A dilute Cu solute in CrCoB8 (P2/m) was studied in DFT-r2SCAN, where its Cu solution enthalpy equals 1.57 eV, its copper solution energy E_sol at saturation equals 1.57 eV, its volume change per Cu solute atom equals 2.3 Å³ and its solution enthalpy difference (at saturation minus from the element) equals 0.00 eV. A dilute Cu dopant in Hf3Ge2 (P4/mbm, #127) was studied in DFT-r2SCAN, where its Cu solution enthalpy equals 0.53 eV, its copper solution energy E_sol at saturation equals 0.64 eV, its volume change per Cu solute atom equals -1.7 Å³ and its E_bind(Cu–vac) equals -0.57 eV.